## Pt7Rh2La3 [C2/m, #12], neutral Rh interstitial, 36-atom supercell, referenced to the pure elements
PBEsol results
E_form: 1.90 eV